Computed values

Task: estimate the r2SCAN result for V4W2Al3 in P-1.
Answer: cohesive energy 5.21 eV/atom, states at Fermi level 0.54 per eV per atom, unenhanced Sommerfeld coefficient 11.43 mJ/(mol K²), density 8.32 g/cm³ and formation energy with spin-orbit coupling -0.159 eV/atom

Q: What does r2SCAN give for Hg5InI in Imm2?
A: The cohesive energy is 0.95 eV/atom, the states at Fermi level is 0.11 per eV per atom, the unenhanced Sommerfeld coefficient is 1.89 mJ/(mol K²), the density is 9.34 g/cm³ and the formation energy with spin-orbit coupling is -0.071 eV/atom.

Q: What does r2SCAN+rVV10 give for K2PaNpTe4 in P2/m?
A: The cohesive energy is 4.24 eV/atom, the states at Fermi level is 0.27 per eV per atom, the unenhanced Sommerfeld coefficient is 5.04 mJ/(mol K²), the density is 6.09 g/cm³ and the formation energy with spin-orbit coupling is -1.252 eV/atom.

Q: What does r2SCAN give for In15Sn4Bi in P4/mmm?
A: The cohesive energy is 2.51 eV/atom, the states at Fermi level is 0.48 per eV per atom, the unenhanced Sommerfeld coefficient is 22.8 mJ/(mol K²), the density is 7.42 g/cm³ and the formation energy with spin-orbit coupling is 0.057 eV/atom.

Task: estimate the r2SCAN result for V3W3Al2 in Pmm2.
Answer: cohesive energy 5.79 eV/atom, states at Fermi level 0.83 per eV per atom, unenhanced Sommerfeld coefficient 15.60 mJ/(mol K²), density 10.82 g/cm³ and formation energy with spin-orbit coupling -0.143 eV/atom

Task: estimate the r2SCAN result for CeRh in Cmcm.
Answer: cohesive energy 5.50 eV/atom, states at Fermi level 1.53 per eV per atom, unenhanced Sommerfeld coefficient 7.22 mJ/(mol K²) and density 9.32 g/cm³
Measurements on CeRh (Cmcm) find a Sommerfeld coefficient of 12 mJ/(mol K²).

Task: estimate the r2SCAN result for Mg2In12Sn5 in C2/m.
Answer: cohesive energy 2.51 eV/atom, states at Fermi level 0.43 per eV per atom, unenhanced Sommerfeld coefficient 19.4 mJ/(mol K²), density 6.54 g/cm³ and formation energy with spin-orbit coupling 0.037 eV/atom

Q: What does r2SCAN give for TaCoRuPt in Pmmm?
A: The cohesive energy is 6.61 eV/atom, the states at Fermi level is 0.45 per eV per atom, the unenhanced Sommerfeld coefficient is 4.24 mJ/(mol K²), the density is 15.68 g/cm³ and the formation energy with spin-orbit coupling is -0.445 eV/atom.

Task: estimate the r2SCAN+rVV10 result for Ta3Pd3Te14 in P21/m.
Answer: cohesive energy 4.04 eV/atom, states at Fermi level 0.34 per eV per atom, unenhanced Sommerfeld coefficient 16.2 mJ/(mol K²), density 8.04 g/cm³ and formation energy with spin-orbit coupling -0.366 eV/atom

Task: estimate the r2SCAN+rVV10 result for BaNiNpSe3 in Cmcm.
Answer: cohesive energy 4.99 eV/atom, states at Fermi level 0.40 per eV per atom, unenhanced Sommerfeld coefficient 5.64 mJ/(mol K²), density 7.29 g/cm³ and formation energy with spin-orbit coupling -1.606 eV/atom

Q: What does r2SCAN+rVV10 give for Hg4I in C2/m?
A: The cohesive energy is 0.99 eV/atom, the states at Fermi level is 0.22 per eV per atom, the unenhanced Sommerfeld coefficient is 2.55 mJ/(mol K²), the density is 10.57 g/cm³ and the formation energy with spin-orbit coupling is -0.083 eV/atom.

Task: estimate the r2SCAN result for CuInAl in P4/nmm.
Answer: cohesive energy 3.40 eV/atom, states at Fermi level 0.28 per eV per atom, unenhanced Sommerfeld coefficient 2.01 mJ/(mol K²) and density 6.27 g/cm³